trigonal AgCuMgF₆ in P3̄1c, no. 163 by r2SCAN → molar heat capacity at constant volume at 50 K 38.7 J/(mol K), molar heat capacity at constant volume at 100 K 92.7 J/(mol K), molar heat capacity at constant volume at 200 K 162.9 J/(mol K), molar heat capacity at constant volume at 298 K 191.7 J/(mol K), molar heat capacity at constant volume at 600 K 215.1 J/(mol K), molar heat capacity at constant volume at 1000 K 221.4 J/(mol K)
Mg3Ta2Al18 in Fd-3m by r2SCAN → molar heat capacity at constant volume at 50 K 87 J/(mol K), molar heat capacity at constant volume at 100 K 278 J/(mol K), molar heat capacity at constant volume at 200 K 460 J/(mol K), molar heat capacity at constant volume at 298 K 515 J/(mol K), molar heat capacity at constant volume at 600 K 559 J/(mol K), molar heat capacity at constant volume at 1000 K 568 J/(mol K)